Calculated properties

| Formula | Symmetry | Case | Theory | Remark | Result |
|---|---|---|---|---|---|
| AsSe5 | Cm | - | r²SCAN+rVV10 | - | interband ε2 (3 eV) 19; interband ε2 (5 eV) 5.6 |
| AgMn4Se8 | F-43m, cubic | - | DFT-r2SCAN | - | states at the Fermi level 0.40 per eV per atom |
| Pu3TeBr7 | P3m1, trigonal | - | r²SCAN+rVV10 | - | nearest neighbours (Pu–Br) 2.88 Å; nearest neighbours (Pu–Te) 3.04 Å |
| Ni5Zn2GaB2 | P4/mbm, tetragonal | - | DFT-r2SCAN | - | resistivity times mean free path along worst axis 19.7 ×10⁻¹⁶ Ω m² |
| Mg17GaAl11 | Cm, monoclinic | - | DFT-r2SCAN | - | plasma frequency 4.22 eV; rms Fermi velocity 6.51 ×10⁵ m/s; resistivity times mean free path 19.8 ×10⁻¹⁶ Ω m²; lowest plasma frequency 4.18 eV; highest plasma frequency 4.26 eV; resistivity times mean free path along best axis 19.5 ×10⁻¹⁶ Ω m² |
| Rb2TbBiSe4 | P2/m, monoclinic | - | r²SCAN+rVV10 | - | nearest neighbours (Tb–Se) 2.90 Å; nearest neighbours (Bi–Se) 2.95 Å; nearest neighbours (Rb–Se) 3.38 Å |
| amorphous As27Se73 | - | - | r²SCAN+rVV10 | a learned potential made the glass | harmonic heat capacity (100 K) 0.228 J/(g K); harmonic heat capacity (150 K) 0.269 J/(g K); harmonic heat capacity (200 K) 0.288 J/(g K); harmonic heat capacity (250 K) 0.299 J/(g K); harmonic heat capacity (300 K) 0.305 J/(g K); harmonic heat capacity (400 K) 0.311 J/(g K) |
| CsBe2(BO3)F2 | R32, rhombohedral | electrons in the conduction band | HSE06 with spin–orbit coupling | - | Seebeck coefficient at 300 K (doping 1e+18 per cm³) -406 μV/K; Seebeck coefficient at 300 K (doping 1e+19 per cm³) -216 μV/K; Seebeck coefficient at 300 K (doping 1e+20 per cm³) -69 μV/K |
| Fr2BaCl4 | I4/mmm, tetragonal | - | DFT-PBEsol | - | lowest optical phonon at the zone centre (negative if imaginary) -38.22 cm⁻¹; mean electronic relative permittivity 2.550; long-wavelength refractive index (mean over directions) 1.597; birefringence (extraordinary less ordinary index) 0.033 |
| CaYAgIn | F-43m, cubic | - | DFT-r2SCAN | - | volume 25.8 Å³ per atom |
| amorphous HfSiO4 | - | In on Si's site, mean over sites | DFT-HSE06 | this method missed its lab check; a learned potential made the glass; only 2 of 6 sites gave a value | vertical level above valence band (charge -1 to 0) 0.26 eV; vertical level below conduction band (charge -1 to 0) 5.71 eV; vertical level above valence band (charge -1 to -2) 5.73 eV; vertical level below conduction band (charge -1 to -2) 0.25 eV |
| TlCdAlF6 | Imma, orthorhombic | - | DFT-r2SCAN | - | energy above hull 12 meV/atom; cohesive energy 4.33 eV/atom; density 5.71 g/cm³; formation energy with spin-orbit coupling -2.971 eV/atom |
| Pb2CdSnS4 | I4/mmm, tetragonal | - | PET-MAD-S 1.6 (machine-learned potential) | - | highest zone-centre vibration of the computed cell 254.1 cm⁻¹; energy relative to the P4mm order 1.667 meV/atom |
| ZrIrP | P2_1/m, monoclinic | - | DFT-HSE06 | - | calculated band gap with spin-orbit coupling 0.00 eV |
| BaHf2F10 | C2/c, monoclinic | - | DFT-r2SCAN | - | bulk over shear modulus 2.38; longitudinal sound speed 3.35 km/s; transverse sound speed 1.74 km/s; mean sound speed 1.95 km/s; Debye temperature 234 K; minimum lattice thermal conductivity 0.62 W/(m K) |
| PtS2/PbI2 bilayer | - | - | r²SCAN+rVV10 | - | binding energy 10.7 meV/Å²; spacing 3.56 Å |
| Fe3Co2 | R-3m, rhombohedral | - | phonons alone in PBEsol, with the spins held in order, at 300 K | - | phonon-limited mean free path of electrons at 300 K 59.3 nm; phonon-limited resistivity at 300 K 2.47 μΩ cm |
| trigonal YOF | - | interstitial Mo (Mo_i), Δμ at the growth limit of lowest defect ΔHf | r²SCAN with HSE06 band edges | further charges may be stable | formation energy with Fermi level at valence band top (charge +6) -8.08 eV; formation energy with Fermi level at valence band top (charge +5) -7.27 eV; formation energy with Fermi level at valence band top (charge +4) -6.37 eV; formation energy with Fermi level at valence band top (charge +3) -4.47 eV; formation energy with Fermi level at valence band top (charge +2) -2.25 eV; formation energy with Fermi level at valence band top (charge +1) 1.76 eV |
| ordered In1.5Al0.5F3 | Fmmm, orthorhombic | - | HSE06 with spin–orbit coupling | - | undoped conductivity over relaxation time (a, 900 K) 0.00079 ×10¹⁸ per Ω m s; undoped conductivity over relaxation time (b, 900 K) 0.00013 ×10¹⁸ per Ω m s; undoped conductivity over relaxation time (c, 900 K) 6e-05 ×10¹⁸ per Ω m s |
| AgZnPO4 | P2_1, monoclinic | substitutional N on the O site (NO), 2a position, fractional coordinates 0.23, 0.17, 0.68, equilibrated with the crystal's decomposition phases | r²SCAN with HSE06 band edges | further charges may be stable | formation energy with Fermi level in mid gap 4.14 eV |
| LaAuO | P4/nmm, tetragonal | - | DFT-HSE06 | - | electronic permittivity 13.9; refractive index 3.73; birefringence 1.433; reflectance below the gap 0.334; electronic polarisability 12.0 Å³ per formula unit |
| Na2CdZn3AlGaS8 | P1, triclinic | - | DFT-r2SCAN | - | calculated smallest direct gap 2.831 eV |
| Sr4Tc5O15 | R-3m, rhombohedral | - | DFT-r2SCAN | - | largest atomic moment 1.33 μB; magnetisation 0.00 T; size of the spin polarisation at Fermi level 0.00 % |
| Sr2CoTiO6 | P4/mmm, tetragonal | - | r²SCAN+U | - | nearest neighbours (Co–O) 1.85 Å; nearest neighbours (Ti–O) 1.95 Å; nearest neighbours (Sr–O) 2.67 Å |